DFT results

## FeSeI [#24]
PBE, unrelaxed results
mean altermagnetic splitting in PBE: 0.125 eV
largest altermagnetic splitting in PBE: 0.77 eV
largest site moment in PBE: 3.06 μB